First-principles data

orthorhombic Sr5Sn2P6 (Pbam)
functional: hybrid DFT (HSE06)
theoretical electronic band gap: 1.02 eV

monoclinic In4P2BiSb (Pm)
functional: DFT (r2SCAN)
atomic volume: 30.9 Å³/atom

Ba2MnPtO6 (P-3m1)
functional: r²SCAN+U
Weiss temperature: -26 K

TiAl9 (Cmmm), (131) surface
functional: DFT (r2SCAN)
electron work function: 4.19 eV

tetragonal BiIn3Te2 (I4/mmm)
functional: vdW-DF-cx
magnetic moment: 0.00 Bohr magnetons per atom

rhombohedral PdGe2Te4 (R-3m)
functional: r²SCAN+rVV10
mean Bader effective charge QB of Pd: -0.14 e
mean Bader effective charge QB of Ge: 0.37 e
mean Bader effective charge QB of Te: -0.15 e

monoclinic Pd2RhO4 (C2/m)
functional: DFT (r2SCAN)
Pd 4d orbital occupancy per atom: 8.5
occupied Pd 4d band center relative to the Fermi level: -3.09 eV
Rh 4d orbital occupancy per atom: 7.0
occupied Rh 4d band center relative to the Fermi level: -3.28 eV
O 2p orbital occupancy per atom: 4.8
occupied O 2p band center relative to the Fermi level: -4.38 eV

ZrTe5 (Cmcm)
functional: r²SCAN+D3(BJ)
atomic volume: 33.7 Å³/atom

tetragonal ErMgSn (I4/mmm)
functional: DFT (r2SCAN)
volume-normalized absorption cross section of a small nanosphere in water (400–700 nm): 14 μm²/μm³
volume-normalized absorption cross section of a small nanosphere in water (700–1350 nm): 7.0 μm²/μm³

monoclinic ZrBr4 (zirconium tetrabromide) (P2/c)
functional: HSE06+D3
atomic volume: 34.9 Å³/atom

In0.5Pb0.5Te (Fm-3m), disordered solid solution
functional: r²SCAN+rVV10
alloy mixing energy E_mix: 29.0 meV/atom
mixing enthalpy interaction parameter: 0.232 eV per shared site
mass per unit volume: 7.51 g/cm3
unit-cell volume increase over the Vegard value: 0.2 %

orthorhombic CrCo (Pnma), at 10 GPa
functional: PET-MAD-S 1.6 (machine-learned potential)
atomic volume: 10.1 Å³/atom

trigonal KNiRuBr6 (P312)
functional: r²SCAN+U+rVV10
convex hull distance ΔE_hull: 45 meV/atom
mass per unit volume: 4.25 g/cm3

B2 AuZn (Pm-3m)
functional: DFT (r2SCAN)
mass per unit volume: 13.96 g/cm3
ΔE vs. competing phases: 10 meV/atom
cohesive energy: 2.67 eV/atom
DOS(EF): 0.23 per eV per atom

LaNiRhSbP (P4/nmm)
functional: DFT (r2SCAN)
average QTAIM atomic volume of La: 20.4 Å^3
average QTAIM atomic volume of Ni: 14.4 Å^3
average QTAIM atomic volume of Rh: 17.3 Å^3
average QTAIM atomic volume of Sb: 22.3 Å^3
average QTAIM atomic volume of P: 17.4 Å^3

cubic NaK2P (Fm-3m)
functional: DFT (PBEsol)
theoretical electronic band gap: 0.28 eV

Al6As5N (P31m)
functional: DFT (PBEsol)
B0: 84 GPa

tetragonal Hf2Ni4AlSi3 (P-4m2)
functional: DFT (r2SCAN)
Si 3p orbital occupancy per atom: 3.1
occupied Si 3p band center relative to the Fermi level: -4.08 eV

monoclinic Pd2ZnSi2 (C2/m)
functional: DFT (r2SCAN)
volume-normalized absorption cross section of a small nanosphere in water (400–700 nm): 15 μm²/μm³
volume-normalized absorption cross section of a small nanosphere in water (700–1350 nm): 6.5 μm²/μm³

trigonal InAl5PSb5 (P3m1)
functional: vdW-DF2
elastic stiffness constant C44: 22.72 GPa
isotropic Poisson ratio (VRH): 0.244
theoretical Vickers hardness (Hv, empirical model): 3.809 GPa
vL (polycrystal): 4.365 km s⁻¹
transverse elastic wave velocity in the polycrystal: 2.541 km s⁻¹
θD^el: 265.7 K

Ni6GaB2 (Immm)
functional: DFT (r2SCAN)
Ni 3d orbital occupancy per atom: 8.8
occupied Ni 3d band center relative to the Fermi level: -2.24 eV
Ga 4s orbital occupancy per atom: 1.2
occupied Ga 4s band center relative to the Fermi level: -8.06 eV
Ga 4p orbital occupancy per atom: 2.6
occupied Ga 4p band center relative to the Fermi level: -4.57 eV

orthorhombic Sr2InPuS5 (Cmc21)
functional: r²SCAN+rVV10
formation energy: -1.91 eV/atom

rock-salt MgSe (Fm-3m), Fe on Mg's site
functional: hybrid DFT (HSE06)
trap level Et − Ev (+1/0): 0.42 eV
trap depth Ec − Et (+1/0): 2.23 eV

C12H10Br2 (C2/c)
functional: r²SCAN+rVV10 shifted to the HSE06 gap
refractive index for 589 nm light polarised parallel to the b-axis: 1.74
n (λ = 589 nm, E at 13° to c): 2.04
589 nm refractive index along an indicatrix axis inclined at 18° to a: 2.19

orthorhombic TaCuZnGa (Pmmm)
functional: DFT (r2SCAN)
mean Bader effective charge QB of Ta: 0.93 e
mean Bader effective charge QB of Cu: -0.42 e
mean Bader effective charge QB of Zn: -0.17 e
mean Bader effective charge QB of Ga: -0.35 e

orthorhombic Ba4RuIr2O10 (Cmc21)
functional: DFT (r2SCAN)
single-crystal elastic constant C44: 47.6 GPa
single-crystal elastic constant C55: 45.1 GPa
single-crystal elastic constant C66: 38.6 GPa

orthorhombic La3AsS2 (Immm)
functional: DFT (r2SCAN)
lowest zone-center optical phonon frequency (negative if imaginary): 92.88 1/cm

trigonal Au2CrO2 (P-3m1), +1% biaxial strain in the (0001) plane, other dimensions held
functional: DFT (PBEsol)
lowest zone-center optical phonon frequency (negative if imaginary): 25.82 1/cm

Sc6GeSe5 (C2/m)
functional: hybrid DFT (HSE06)
theoretical electronic band gap: 0.00 eV

monoclinic SiAs (C2/m), C on As's site, site 4i at 0.33 0 0.33
functional: hybrid DFT (HSE06)
trap level Et − Ev (0/-1): 0.42 eV
trap depth Ec − Et (0/-1): 1.10 eV

orthorhombic SrMgPtGa2 (Imm2)
functional: DFT (r2SCAN)
Pt 5d orbital occupancy per atom: 9.3
occupied Pt 5d band center relative to the Fermi level: -3.31 eV
Ga 4s orbital occupancy per atom: 1.4
occupied Ga 4s band center relative to the Fermi level: -6.28 eV
Ga 4p orbital occupancy per atom: 2.6
occupied Ga 4p band center relative to the Fermi level: -2.54 eV

hexagonal Nb4GeB2As (P-6m2)
functional: DFT (r2SCAN)
B0: 191 GPa